DFT results

- BaCl2O8 (Fddd), p-type carriers: r2SCAN with spin–orbit coupling (remark: The holes are so heavy that they may hop rather than move in bands, which the calculation assumes) max. power factor/τ (T = 300 K) 12 ×10¹⁰ W/(m K² s), max. power factor/τ (T = 600 K) 13 ×10¹⁰ W/(m K² s), max. power factor/τ (T = 900 K) 12 ×10¹⁰ W/(m K² s)
- ordered SbTe0.5S2.5 (Cmcm), p-type carriers: r2SCAN with spin–orbit coupling (remark: The undoped crystal's own electrons and holes change the coefficient by 10 μV/K or more up to 10¹⁹ per cm³ at 600 K and up to 10²⁰ at 900 K, and the second set's often at heavier doping and lower temperature too. Those values, of which some even have their sign reversed, hang on the gap, and on giving electrons and holes the same relaxation time. r2SCAN usually makes a gap too narrow) max. power factor/τ (T = 300 K) 21 ×10¹⁰ W/(m K² s), max. power factor/τ (T = 600 K) 35 ×10¹⁰ W/(m K² s), max. power factor/τ (T = 900 K) 46 ×10¹⁰ W/(m K² s)
- La2O4 (C2/m), p-type carriers: HSE06 with spin–orbit coupling max. power factor/τ (T = 300 K) 21 ×10¹⁰ W/(m K² s), max. power factor/τ (T = 600 K) 43 ×10¹⁰ W/(m K² s), max. power factor/τ (T = 900 K) 49 ×10¹⁰ W/(m K² s)
- Na2SeO4 (Fddd), p-type carriers: HSE06 with spin–orbit coupling (remark: The holes are so heavy that they may hop rather than move in bands, which the calculation assumes) max. power factor/τ (T = 300 K) 14 ×10¹⁰ W/(m K² s), max. power factor/τ (T = 600 K) 16 ×10¹⁰ W/(m K² s), max. power factor/τ (T = 900 K) 16 ×10¹⁰ W/(m K² s)
- rutile MgF2 (P42/mnm), p-type carriers: HSE06 with spin–orbit coupling max. power factor/τ (T = 300 K) 6.7 ×10¹⁰ W/(m K² s), max. power factor/τ (T = 600 K) 19 ×10¹⁰ W/(m K² s), max. power factor/τ (T = 900 K) 33 ×10¹⁰ W/(m K² s)
- HgCrO4 (Cmcm), holes: HSE06 with spin–orbit coupling max. power factor/τ (Seebeck magnitude ≥ 100 μV/K, T = 300 K) 11 ×10¹⁰ W/(m K² s)
- ScMg2SbO6 (R3), p-type carriers: HSE06 with spin–orbit coupling max. power factor/τ (T = 300 K) 25 ×10¹⁰ W/(m K² s), max. power factor/τ (T = 600 K) 32 ×10¹⁰ W/(m K² s), max. power factor/τ (T = 900 K) 31 ×10¹⁰ W/(m K² s)
- SnGaF4 (C2/m), p-type carriers: HSE06 with spin–orbit coupling max. power factor/τ (T = 300 K) 16 ×10¹⁰ W/(m K² s), max. power factor/τ (T = 600 K) 25 ×10¹⁰ W/(m K² s), max. power factor/τ (T = 900 K) 33 ×10¹⁰ W/(m K² s)